First-principles data

tetragonal La2Sc4Ge3O2 (I4/mmm) by DFT (r2SCAN) -> unit-cell volume 443.7 Å³, number of formula units Z 2
Th2SiGeO8 (I-4m2) by DFT (LDA) -> unit cell volume 326.1 Å³, number of formula units Z 2
spinel Sn3N4 (Fd-3m) by PBE+D3 -> conventional cell volume 779.3 Å³, number of atoms in the cell 56
triclinic CuIn4Se6 (P1) by DFT (r2SCAN) -> volume of the unit cell (Z = 2) 634.9 Å³
rhombohedral K2PbW2O8 (R-3m) by PET-MAD-S 1.6 (machine-learned potential) -> unit cell volume (hexagonal axes, 39 atoms) 654.0 Å³, volume per atom 16.77 Å³
orthorhombic ordered Cu2HgSn0.5Ge0.5Te4 (Amm2) by DFT-PBEsol -> cell volume V (32 atoms) 921.7 Å³
monoclinic Y3Ta2NbO12 (C2/c) by DFT (r2SCAN) -> unit cell volume (72 atoms) 883.4 Å³
K2MnAsCl (P4/nmm) by r2SCAN+rVV10 -> cell volume V 272.3 Å³, number of atoms in the cell 10